Calculated properties

* CaMnFeSi₂ [No. 119]: r²SCAN+rVV10 electronic density of states near the Fermi level (within about 0.4 eV) 0.460 states/eV per atom, spin polarization ratio near the Fermi energy -15.94 %, largest on-site spin moment 2.683 μ_B
* IrNiO₄ [No. 109]: vdW-DF-cx electronic density of states near the Fermi level (within about 0.4 eV) 0.617 states/eV per atom, spin polarization ratio near the Fermi energy 0.80 %, largest on-site spin moment 0.672 μ_B
* titanium tritelluride [No. 11]: r²SCAN+D3(BJ) electronic density of states near the Fermi level (within about 0.4 eV) 0.336 states/eV per atom, ω_max(Γ) of the simulation cell 257.6 cm-1
* Hf₂Ir [No. 227], substitutional niobium impurity at the hafnium site (NbHf) (6-fold site), sublattice concentration 1/16: hybrid DFT (HSE06) electronic density of states near the Fermi level (within about 0.4 eV) 0.635 states/eV per atom
* Hf₂Te₃Se₃ [No. 6]: r²SCAN+D3(BJ) (remark: doubtful) electronic density of states near the Fermi level (within about 0.4 eV) 0.190 states/eV per atom
* titanium aluminum carbide 312 [No. 194], shear strain of +1.5% between the [1-100] and [0001] directions: HSE03 electronic density of states near the Fermi level (within about 0.4 eV) 0.244 states/eV per atom, energy relative to the unstrained structure 1.202 meV per atom, shear stress τ 2.041 GPa
* CaLa₂CoBi [No. 10], substitutional barium impurity at the lanthanum site (BaLa), sublattice concentration 1/12: vdW-DF-C09 electronic density of states near the Fermi level (within about 0.4 eV) 0.597 states/eV per atom
* VPd3 [Pm-3m], Mg substituting for Pd, 1 in 24: DFT-PBEsol electronic density of states near the Fermi level (within about 0.4 eV) 0.984 states/eV per atom, spin polarization ratio near the Fermi energy 79.15 %, largest on-site spin moment 1.438 μ_B
* Hf5Se7Te3 [P3m1], Sn substituting for Hf (site 5 of 5), 1 in 15: DFT-PBEsol electronic density of states near the Fermi level (within about 0.4 eV) 0.245 states/eV per atom
* NbWS₂Te₂, substitutional phosphorus impurity at the sulfur site (PS) (next to 2 Nb and 1 W) in a sheet, sublattice concentration 1/12: DFT-PBEsol (remark: doubtful: the cells may differ in a second way, such as a distortion that only some of them made, so their differences needn't come from the stated change) electronic density of states near the Fermi level (within about 0.4 eV) 0.515 states/eV per atom
* SrCaPt₈B₂ [No. 162], neutral platinum vacancy (VPt) (13-fold site), 36-site supercell: DFT-PBEsol electronic density of states near the Fermi level (within about 0.4 eV) 0.477 states/eV per atom
* TaCuGa₂ [No. 123]: DFT (r2SCAN) electronic density of states near the Fermi level (within about 0.4 eV) 0.207 states/eV per atom
* Ba7Y3O2 [Cmmm], on the lattice of Ba7In3O2: DFT (r2SCAN) electronic density of states near the Fermi level (within about 0.4 eV) 1.338 states/eV per atom, G_VRH 10.78 GPa, aggregate Young's modulus Y (VRH) 28.70 GPa, Poisson's ratio (Hill) 0.332, polycrystalline longitudinal elastic wave velocity v_l 2.869 km/s, speed of sound (shear waves, polycrystal) 1.440 km/s
* MgRh₄In₃ [No. 139], neutral rhodium vacancy (VRh), 32-site supercell: r²SCAN+SOC electronic density of states near the Fermi level (within about 0.4 eV) 0.291 states/eV per atom
* Sc3PtAu2In3 [P31m], Ni substituting for Au, 1 in 6: DFT (r2SCAN) electronic density of states near the Fermi level (within about 0.4 eV) 0.469 states/eV per atom
* Sn₆Ge₉Si [No. 8], neutral germanium vacancy (VGe) (site 9 of 9), 32-site supercell: hybrid DFT (HSE06) electronic density of states near the Fermi level (within about 0.4 eV) 0.179 states/eV per atom